Simulation summary

Ca2Ba2As2O in I4/mmm was studied in r²SCAN+rVV10, where its rms atomic displacement of barium per Cartesian direction at 0 K equals 0.040 Å, its rms atomic displacement of calcium per Cartesian direction at 0 K equals 0.051 Å, its rms atomic displacement of arsenic per Cartesian direction at 0 K equals 0.044 Å and its rms atomic displacement of oxygen per Cartesian direction at 0 K equals 0.061 Å.

AgF2 in Pbcn was studied in r²SCAN+rVV10, where its rms atomic displacement of silver per Cartesian direction at 0 K equals 0.041 Å and its rms atomic displacement of fluorine per Cartesian direction at 0 K equals 0.068 Å.

chromium carbodiimide (Cr2(CN2)3) in R-3c was studied in r²SCAN, where its rms atomic displacement of chromium per Cartesian direction at 0 K equals 0.038 Å, its rms atomic displacement of carbon per Cartesian direction at 0 K equals 0.055 Å and its rms atomic displacement of nitrogen per Cartesian direction at 0 K equals 0.058 Å.

Ba2LaWO6 in C2/m was studied in r²SCAN+U, where its rms atomic displacement of barium per Cartesian direction at 0 K equals 0.040 Å, its rms atomic displacement of lanthanum per Cartesian direction at 0 K equals 0.032 Å, its rms atomic displacement of tungsten per Cartesian direction at 0 K equals 0.027 Å and its rms atomic displacement of oxygen per Cartesian direction at 0 K equals 0.066 Å.

SrBaNF in R3m was studied in r²SCAN, where its rms atomic displacement of barium per Cartesian direction at 0 K equals 0.038 Å, its rms atomic displacement of strontium per Cartesian direction at 0 K equals 0.042 Å, its rms atomic displacement of nitrogen per Cartesian direction at 0 K equals 0.066 Å and its rms atomic displacement of fluorine per Cartesian direction at 0 K equals 0.077 Å.

lanthanum scandium borate (LaSc3(BO3)4) in C2/c was studied in r²SCAN, where its rms atomic displacement of lanthanum per Cartesian direction at 0 K equals 0.037 Å, its rms atomic displacement of scandium per Cartesian direction at 0 K equals 0.041 Å, its rms atomic displacement of boron per Cartesian direction at 0 K equals 0.052 Å and its rms atomic displacement of oxygen per Cartesian direction at 0 K equals 0.059 Å.

Within r²SCAN, CaAl9ZrO18B in P6_3/m is found to have an rms atomic displacement of calcium per Cartesian direction at 0 K of 0.055 Å, an rms atomic displacement of aluminum per Cartesian direction at 0 K of 0.042 Å, an rms atomic displacement of zirconium per Cartesian direction at 0 K of 0.030 Å, an rms atomic displacement of boron per Cartesian direction at 0 K of 0.049 Å and an rms atomic displacement of oxygen per Cartesian direction at 0 K of 0.049 Å.

Within r²SCAN+U, Cs3Co2F9 in C2/c is found to have an rms atomic displacement of cesium per Cartesian direction at 0 K of 0.048 Å, an rms atomic displacement of cobalt per Cartesian direction at 0 K of 0.046 Å and an rms atomic displacement of fluorine per Cartesian direction at 0 K of 0.071 Å.